Computed values

PET-OMat-S (machine-learned potential) gives BeZn2SeTeS [Cm] a cell volume of 531.0 Å³ and a number of formula units Z of 4.
r²SCAN+U gives K2SrUCl8 [P2/m] a cell volume of 412.8 Å³ and a number of atoms in the cell of 12.
PBE gives Bi3SbSeTe5 [Cm] a cell volume of 707.0 Å³ and a number of formula units Z of 2.
r2SCAN predicts that MnAl2Si [P6_3/mmc] has a cell volume of 109.2 Å³, a number of atoms in the cell of 8 and a volume per atom of 13.65 Å³.